First-principles data

crystal, space group, method, result
V2Cu3Sb4, P63/mmc, r²SCAN, phonon contribution to the entropy (T = 50 K) 45.0 J/(mol K); phonon contribution to the entropy (T = 100 K) 131.4 J/(mol K); phonon contribution to the entropy (T = 200 K) 257.4 J/(mol K); phonon contribution to the entropy (T = 298 K) 341.1 J/(mol K); phonon contribution to the entropy (T = 600 K) 493.2 J/(mol K); phonon contribution to the entropy (T = 1000 K) 607.5 J/(mol K)
Hf3NbN4, P-6m2, PBEsol+DMFT, Sommerfeld coefficient 7.728 mJ/(mol K²)